Simulation summary

r²SCAN+rVV10 shifted to the HSE06 gap run on Tl5AuCl4 (I4/m) finished: theoretical maximum power conversion efficiency of a 0.5 μm thick solar cell from direct absorption = 27.7 %